F-43m ZnSe (110)/I-42d CuGaSe2 (101) junction, lattice match 2
functional: r2SCAN+rVV10 with HSE06 band edges
valence-band edge of ZnSe above that of CuGaSe2: -0.574 eV
conduction-band edge of ZnSe above that of CuGaSe2: 0.404 eV
observed: the interface of ZnSe with CuGaSe2: valence band offset = 0.6 eV (in size, core-level XPS)